First-principles data

monoclinic NOCl (P2_1/c), at p = 4 GPa
functional: r2SCAN+D3(BJ)
minimum optical phonon frequency ω_min at the Γ point (imaginary modes negative): 57.92 1/cm

BaAl2As2 (P21/c)
functional: r2SCAN+rVV10
distance to the convex hull: 13 meV/atom
cohesive energy of the solid: 4.03 eV/atom
ρ: 4.39 g/cc

orthorhombic SrRh2Ge (Cmcm)
functional: r2SCAN meta-GGA
⟨q_Bader⟩(Sr): 1.38 e
⟨q_Bader⟩(Rh): -0.74 e
⟨q_Bader⟩(Ge): 0.11 e

CdZn3S4 (P-43m), holes
functional: HSE06 + spin-orbit coupling
thermopower at 900 K for a doping level of 1e+18 cm⁻³: 748 μV/K
thermopower at 900 K for a doping level of 1e+19 cm⁻³: 549 μV/K
thermopower at 900 K for a doping level of 1e+20 cm⁻³: 353 μV/K
thermopower at 900 K for a doping level of 1e+21 cm⁻³: 169 μV/K